{"compound": "Ba₂ZrPdO₆", "space_group": "Fm-3m, no. 225", "method": "GGA-PBEsol", "conventional cell volume (40 atoms) [Å³]": 538.2, "volume per atom [Å³]": 13.45}